Simulation summary

BiThTe (space group P4/nmm) by r²SCAN+rVV10 → bulk modulus 73 GPa